DFT results

Cu2ZnSnSeTe3 (Cm), +2% biaxial strain in the (001) plane | PBEsol | lowest Γ-point phonon frequency excluding acoustic modes (imaginary reported as negative) 50.45 cm⁻¹
Ti₂PtNiGe₂ (P-4m2, tetragonal) | r²SCAN | lowest Γ-point phonon frequency excluding acoustic modes (imaginary reported as negative) 135.1 cm⁻¹ | mean κ_lat (T = 300 K) 15.95 W m-1 K-1 | κ_L perpendicular to c at room temperature 17.08 W m-1 K-1 | lattice contribution to the c-axis thermal conductivity at room temperature 13.68 W m-1 K-1 | Tr(κ_L)/3 at room temperature with zero isotopic mass variance 16.87 W m-1 K-1
Ta6O (C2/m), at 15 GPa | r²SCAN | lowest Γ-point phonon frequency excluding acoustic modes (imaginary reported as negative) 102.8 cm⁻¹
Ca₂AuAg (P4/mmm, tetragonal) | BLYP | lowest Γ-point phonon frequency excluding acoustic modes (imaginary reported as negative) 45.09 cm⁻¹
Ti₅S₂Se₆Te₂ (P3m1, trigonal) | r2SCAN+rVV10 | lowest Γ-point phonon frequency excluding acoustic modes (imaginary reported as negative) 15.72 cm⁻¹
Sr₂Co₃Ge (R-3m, rhombohedral) | MACE-MPA-0 (machine-learned potential) | lowest Γ-point phonon frequency excluding acoustic modes (imaginary reported as negative) -86.13 cm⁻¹
HP3-silicon(IV) sulfide, (001) biaxial strain, ε = +0.8% | PET-OMat-S (machine-learned potential) | lowest Γ-point phonon frequency excluding acoustic modes (imaginary reported as negative) 106.6 cm⁻¹ | mean κ_lat (T = 300 K) 12.01 W m-1 K-1 | κ_L perpendicular to c at room temperature 11.59 W m-1 K-1 | lattice contribution to the c-axis thermal conductivity at room temperature 12.85 W m-1 K-1 | Tr(κ_L)/3 at room temperature with zero isotopic mass variance 12.18 W m-1 K-1
OsRuFe₂P₈ (C2/m, monoclinic), +1% uniaxial strain parallel to [001] | HSE06 | lowest Γ-point phonon frequency excluding acoustic modes (imaginary reported as negative) 125.1 cm⁻¹
TiIrRhIn (I-4m2, tetragonal), (001) biaxial strain, ε = +1% | PET-OMAD-S (machine-learned potential) | lowest Γ-point phonon frequency excluding acoustic modes (imaginary reported as negative) 136.2 cm⁻¹
MgLu₂RhO₆ (R-3, rhombohedral) | PBEsol | lowest Γ-point phonon frequency excluding acoustic modes (imaginary reported as negative) 102.7 cm⁻¹
ZnCd4SeTe4 (Imm2) | r²SCAN | lowest Γ-point phonon frequency excluding acoustic modes (imaginary reported as negative) 29.53 cm⁻¹
PdNO2F6 (Cmmm), at 1.5 GPa | HSE06+D3(BJ) | lowest Γ-point phonon frequency excluding acoustic modes (imaginary reported as negative) -535.0 cm⁻¹
Li₂CdGeSe₂Te₂ (Fmm2, orthorhombic) | PBEsol | lowest Γ-point phonon frequency excluding acoustic modes (imaginary reported as negative) 37.60 cm⁻¹
NbFe₂ (I4/mmm, tetragonal) | r²SCAN | lowest Γ-point phonon frequency excluding acoustic modes (imaginary reported as negative) 195.2 cm⁻¹
MgRh₂In (P4/mmm, tetragonal) | PET-OMat-S (machine-learned potential) | lowest Γ-point phonon frequency excluding acoustic modes (imaginary reported as negative) 90.42 cm⁻¹
W₅Ag (Cmmm, orthorhombic), (001) biaxial strain, ε = -1% | HSE06 | lowest Γ-point phonon frequency excluding acoustic modes (imaginary reported as negative) 76.00 cm⁻¹